{"compound": "TlTeF₅", "space_group": "Pnma, #62", "method": "r2SCAN+rVV10", "largest phonon frequency in the Brillouin zone [cm-1]": 598, "highest Γ-point LO phonon wavenumber [cm-1]": 598, "average phonon frequency ⟨ω⟩ [cm-1]": 227, "first-moment Debye temperature [K]": 435, "width of the widest forbidden frequency range between phonon bands [cm-1]": 60, "phonon zero-point energy E_ZP [meV atom⁻¹]": 42.1}
{"compound": "benitoite-type KCaP₃O₉", "method": "r2SCAN", "mean Bader charge on potassium atoms [e]": 0.90, "mean Bader charge on calcium atoms [e]": 1.68, "mean Bader charge on phosphorus atoms [e]": 3.88, "mean Bader charge on oxygen atoms [e]": -1.58}
{"compound": "RhCu₃Be₄", "space_group": "Im3̄m, #229", "method": "r2SCAN", "volume per atom [Å³/atom]": 9.9}
{"compound": "V₄Ga₂CN", "space_group": "P3̄m1, #164", "method": "r2SCAN", "C 2p orbital occupancy per atom": 3.2, "DOS-weighted average of E − E_F over occupied C 2p states [eV]": -4.71, "N 2p orbital occupancy per atom": 4.1, "DOS-weighted average of E − E_F over occupied N 2p states [eV]": -6.68}
{"compound": "Sc₅Si₃ on an AlP(110) substrate", "method": "r2SCAN", "specific interface energy γ_i [J m-2]": 0.20}
{"compound": "PtRh", "space_group": "P6̄m2, #187", "method": "r2SCAN+rVV10", "volume per atom [Å³/atom]": 14.5}
{"compound": "K₆CrP₄", "space_group": "P6₃mc, #186", "method": "r2SCAN+rVV10", "mean Bader charge on potassium atoms [e]": 0.75, "mean Bader charge on chromium atoms [e]": 0.95, "mean Bader charge on phosphorus atoms [e]": -1.36}
{"compound": "Zn2SiO4-V", "space_group": "Imma", "system": "+3% biaxial strain in the (001) plane", "method": "PBEsol", "E_strain [meV atom⁻¹]": 12.90, "mean in-plane normal stress in the tension-positive convention [GPa]": 6.552}